crystal  space group  method  result
tetragonal CuFe  P4/mmm  MACE-MPA-0 (machine-learned potential)  unit cell volume (2 atoms) 23.94 Å³
tetragonal Ni₂LaP₂  I4/mmm  DFT-r2SCAN  volume of the conventional unit cell 160.2 Å³; number of atoms in the cell 10; volume per atom 16.02 Å³
cubic PdGeTe  F4̄3m  SevenNet-l3i5 (machine-learned potential)  conventional cell volume 272.1 Å³; number of atoms in the cell 12
trigonal CeTlNaF₆  P3̄1c  DFT-r2SCAN  volume of the conventional unit cell (Z = 2) 357.8 Å³
monoclinic Mn₄KAsSe₃  Pm  DFT-r2SCAN  unit cell volume (Z = 1) 249.5 Å³
Ba2CoAl  R3m  r2SCAN+rVV10  unit-cell volume (hexagonal axes, Z = 3) 421.3 Å³; volume per atom 35.10 Å³
hexagonal NiMn₃  P6₃/mmc  DFT-r2SCAN  unit cell volume 103.8 Å³; number of formula units Z 2
Ta4W5  P-3m1  rMS-RPBEl  unit cell volume 148.8 Å³; number of formula units Z 1
tetragonal V₃ScSr₄O₁₂  I4/mmm  r2SCAN+U  cell volume V 474.0 Å³; number of formula units Z 2
cubic double perovskite TaPb₂ScO₆  -  AM05  unit cell volume 531.6 Å³; number of formula units Z 4
Co3Ni2Si10  Immm  MACE-MPA-0 (machine-learned potential)  cell volume (30 atoms) 393.0 Å³; volume per atom 13.10 Å³
V2Ni4AlGa5  I4/mmm  DFT-PBEsol  cell volume 297.2 Å³; number of atoms in the cell 24
hexagonal W₂Ta  P6₃/mmc  DFT-r2SCAN  unit cell volume (12 atoms) 207.7 Å³
rhombohedral OsNbNa₂O₆  R3̄  MACE-MPA-0 (machine-learned potential)  unit cell volume (hexagonal axes, Z = 3) 358.9 Å³
tetragonal ZnMoNb₂  P4/mmm  BEEF-vdW  cell volume V 66.82 Å³; number of atoms in the cell 4
trigonal ThO₂  P3̄m1  DFT-HSE06  volume of the conventional unit cell (Z = 1) 69.87 Å³; volume per atom 23.29 Å³
monoclinic Cu₂LuYTe₄  P2/m  r2SCAN+D3(BJ)-ATM  cell volume 218.3 Å³; number of formula units Z 1; volume per atom 27.28 Å³
tetragonal KHI₂  I4/mcm  PBEsol0  unit cell volume (Z = 4) 537.0 Å³
cubic SnPt₇  Fm3̄m  WC  conventional cell volume (32 atoms) 502.0 Å³; volume per atom 15.69 Å³
triclinic C₆H₄ClAs₃  P1̄  r2SCAN+D3(BJ)  cell volume (Z = 2) 413.1 Å³
orthorhombic BiBa₃As₄  Immm  DFT-r2SCAN  conventional cell volume 542.2 Å³; number of atoms in the cell 16
orthorhombic Ti₂WNbO₈  Imm2  DFT-PBE  volume of the conventional unit cell (24 atoms) 270.8 Å³; volume per atom 11.28 Å³
orthorhombic Zn₂Mg₂STe₃  Pmm2  TPSS  volume of the conventional unit cell 230.6 Å³; number of formula units Z 1
hexagonal Mo₁₀Ti₃KS₂₆  P6̄  DFT-r2SCAN  unit cell volume (Z = 1) 994.0 Å³